Calculated properties

formula & space group & system & measured & theory & remark & calculated bandgap [eV] \\
\hline
(CO$_2$)(SO$_2$F$_2$) & P4$_2$cm & - & - & r²SCAN+rVV10 & - & 6.45 \\
ScHf$_3$Zr$_4$N$_8$ & R-3m & - & - & r²SCAN & - & 0.00 \\
Ag$_2$PdP$_2$O$_7$ & C2/c & - & - & r²SCAN & - & 1.56 \\
hexagonal tantalum diboride & - & (10-11) surface plane, 12.4-Å-thick slab & bulk TaB2 (P6/mmm): band gap 0 eV (metallic, no gap) & HISS & - & 0.00 \\
ordered In$_{0.4}$Ga$_{0.6}$Sb$_{0.4}$As$_{0.6}$ & Imm2 & - & - & r²SCAN+D3(BJ) & - & 0.00 \\
BaAgCuSi & R3m & - & - & HSE06 & - & 0.00 \\
magnesium orthosilicate & P-3m1 & under biaxial strain of +1% in the (0001) plane & unstrained Mg2SiO4 (forsterite, olivine, Pnma): band gap 8.8 eV (approximate) & HSE06 & - & 6.58 \\
PrGaTe$_2$ & P2$_1$/m & - & - & DD-RSH-CAM & 4f levels left out & 1.20 \\
ordered Mg$_{0.2}$Cd$_{0.8}$Te & R3m & - & - & HSE06 & - & 1.78 \\
FeCoNi$_6$ & P4/mmm & - & - & HSE06 & - & 0.00 \\
SrCaZn$_2$As$_3$ & C2/m & - & - & HSE06 & - & 0.83 \\
AgMg$_2$WO$_6$ & P2$_1$/c & - & - & HSE06 & - & 1.74 \\